r2SCAN+rVV10 run on tetragonal BeAg2GeSe4(103) surface in I-4 finished: γ_surf = 0.59 J m⁻²
PET-OMAD-S+D3(BJ) (machine-learned potential) run on orthorhombic Ba3SiCl2(100) surface in Immm, slab thickness = 7.0 Å finished: γ_surf = 0.64 J m⁻²
r2SCAN+rVV10 run on rhombohedral CuCo(11-20) surface in R-3m, slab thickness = 3.7 Å finished: γ_surf = 2.48 J m⁻²
DFT-r2SCAN run on HfTi2MnCo8 in R3m, (01-15) surface finished: γ_surf = 2.62 J m⁻²
DFT-r2SCAN run on Ba4Si23 in Pm-3n, (110) surface, ending in half a plane of BaSi over Si finished: γ_surf = 0.54 J m⁻²
DFT-r2SCAN run on InSiO3 in P-31m, (11-20) surface finished: γ_surf = 1.04 J m⁻²
DFT-r2SCAN run on tetragonal InKSe2(211) surface in I-42d finished: γ_surf = 0.39 J m⁻²
DFT-r2SCAN run on orthorhombic Ga7Ni5Y(001) surface in Imm2, another termination, nonmagnetic calculation finished: γ_surf = 1.36 J m⁻²
DFT-r2SCAN run on FeB-type PtY(210) surface in Pnma, terminated by Pt over Y finished: γ_surf = 1.15 J m⁻²
MACE-MPA-0 (machine-learned potential) run on rhombohedral NiPdIr2(11-20) surface in R-3m, slab thickness = 8.1 Å finished: γ_surf = 2.30 J m⁻²
DFT-r2SCAN run on monoclinic YNa3Br6(011) surface in P21/c finished: γ_surf = 0.19 J m⁻²
DFT-r2SCAN run on Hf4NbN5 in I4/m, (100) surface finished: γ_surf = 2.09 J m⁻²
DFT-r2SCAN run on tetragonal SnCd2GeP4(110) surface in I-4 finished: γ_surf = 0.71 J m⁻²
r2SCAN+rVV10 run on cubic In5ZnO8(100) surface in F-43m finished: γ_surf = 0.95 J m⁻²
DFT-PBEsol run on tetragonal Ag4Pd5Mg(110) surface in P4/mmm, slab thickness = 8.9 Å finished: γ_surf = 1.33 J m⁻²
DFT-r2SCAN run on tetragonal Ga3Nb5(101) surface in I4/mcm finished: γ_surf = 2.26 J m⁻²